evGW0 from r2SCAN run on tetragonal germanium(IV) oxide finished: minimum vertical QP gap in eigenvalue-only self-consistent GW with fixed W (evGW0) = 4.69 eV; vs measured: band gap = 4.68 eV (rutile)
evGW0 from r2SCAN run on MgGa₂GeN₄ (Pc) finished: minimum vertical QP gap in eigenvalue-only self-consistent GW with fixed W (evGW0) = 4.03 eV